Computed values

compound, symmetry, case, method, result
Y3Pd2Al4, C2/m, -, r2SCAN meta-GGA, Re(ε) at 633 nm -6.7; imaginary permittivity ε″ at 633 nm 15
rock-salt LaP, Fm-3m, interstitial Li, HSE06 hybrid DFT, charge-state transition level (1+/0) referenced to the VBM 0.13 eV; charge-state transition level (1+/0) under the CBM 0.00 eV
MgIrSb, F-43m, -, r2SCAN meta-GGA, mean atoms-in-molecules (AIM) basin volume for Mg 5.8 Å^3; mean atoms-in-molecules (AIM) basin volume for Ir 29.2 Å^3; mean atoms-in-molecules (AIM) basin volume for Sb 25.1 Å^3
elpasolite Cs2KInF6, Fm-3m, -, r2SCAN meta-GGA, bulk modulus K 37 GPa
Nb5AlSb2, I4/mcm, -, r2SCAN meta-GGA, modulus of rigidity (G) 94.3 GPa; Young's modulus 239 GPa; Poisson's ratio σ 0.27; crystal density 8.30 g/cm³; bulk modulus 171 GPa; universal anisotropy 0.05
TlAg2AsCl6, R3, -, r2SCAN+rVV10, mean atoms-in-molecules (AIM) basin volume for Tl 31.2 Å^3; mean atoms-in-molecules (AIM) basin volume for Ag 19.7 Å^3; mean atoms-in-molecules (AIM) basin volume for As 14.5 Å^3; mean atoms-in-molecules (AIM) basin volume for Cl 28.6 Å^3
low gallium albite (NaGaSi3O8), -, -, r2SCAN shifted to the HSE06 gap, real part of the refractive index at 589 nm with the electric field 23° off the a axis 1.55; principal refractive index at 589 nm (59° from b) 1.55; principal refractive index at 589 nm (33° from b) 1.56
BiGaTe, Cm, "Sb_{Te}, 2a (0.25, 0, 0.68)", r2SCAN+rVV10 with HSE06 band edges, no. of unpaired electrons for defect charge 0 1; no. of unpaired electrons for defect charge -1 0.00
KGaSb4, Pnma, "temperature: 600, bands: hse06, carriers: holes, doping: 19", perturbation theory (r2SCAN), ε_inf specified in the AMSET settings 11.9
Ni2Ir, Pnma, -, r2SCAN meta-GGA, on-site magnetic moment m_Ir 0.74 μ_B
LaRuZn, P2_1/c, Ru-99 Moessbauer spectrometry, r2SCAN meta-GGA, Ru IS vs. Ru metal -0.04 mm/s; electric quadrupole interaction parameter eQV_zz for ruthenium 0.72 mm/s; zz component of the Ru electric-field-gradient tensor in its principal axis system 9.36 ×10²¹ V/m²; electric field gradient asymmetry η at the ruthenium nucleus 0.63
CuGa2F7, C2/c, -, the Bethe-Salpeter equation (on r2SCAN's bands), lowest singlet exciton binding energy from the Bethe–Salpeter equation 1.311 eV; energy offset ΔE of the lowest optically bright exciton from the lowest singlet state 1099 meV; energy spacing from the lowest singlet exciton (S1) to the first nondark one 859 meV; total oscillator strength of the first bright excitonic transition 0.27 per nm³; oscillator strength of the first bright exciton along its strongest polarization direction 0.8 per nm³; ΔEST 732.2 meV